Calculations on NaPrTiO4 in P4/nmm with DFT (r2SCAN) yield an electronic permittivity of 4.19, an ionic permittivity of 18.3, a refractive index of 2.05, a birefringence of 0.100, a reflectance below the gap of 0.118 and an electronic polarisability of 11.2 Å³ per formula unit.

Calculations on ZrTeO5 in C2/c with hybrid DFT (HSE06) yield an electronic permittivity of 4.02, a refractive index of 2.01, a birefringence of 0.151, a reflectance below the gap of 0.112 and an electronic polarisability of 10.6 Å³ per formula unit.

With DFT (r2SCAN), we obtain for alpha-PbF2 in Pnma an electronic permittivity of 3.43, an ionic permittivity of 36.5, a refractive index of 1.85, a birefringence of 0.034, a reflectance below the gap of 0.089 and an electronic polarisability of 5.12 Å³ per formula unit. In experiments on PbF2 (Pnma), the refractive index is 1.847 (at 589 nm, cation coordination 9, mean if anisotropic). In experiments on PbF2 (phase not stated), the electronic permittivity is 3.08.

Calculations on Fe2CrTi3(PO4)6 in P1 with r2SCAN+U and PBEsol+U yield an electronic permittivity of 3.67, an ionic permittivity of 6.54, a refractive index of 1.92, a birefringence of 0.071, a reflectance below the gap of 0.099 and an electronic polarisability of 49.4 Å³ per formula unit.